First-principles data

According to r²SCAN, Zn2PBr (I-42d, #122) has a relative energy of the α-NaFeO2-type form of 234 meV per atom.